Simulation summary

Sn$_2$GeSe$_3$ (space group P3m1, No. 156), +1.6% biaxial strain parallel to (11-20), zero out-of-plane strain
functional: r2SCAN
lowest optical phonon at the zone centre (negative if imaginary): 38.71 cm⁻¹

Zn9Ga2Al (space group P4/mmm)
functional: r2SCAN
permittivity at 633 nm (ε1): -27
permittivity at 633 nm (ε2): 11

K2Li2SnTe4 (space group Fmm2)
functional: r2SCAN
lowest optical phonon at the zone centre (negative if imaginary): 50.86 cm⁻¹
mean electronic relative permittivity: 5.713
long-wavelength refractive index (mean over directions): 2.390

BaAuGe3 (space group I4mm)
functional: r2SCAN
density of states within about 0.2 eV of the Fermi level: 0.230 states/eV per atom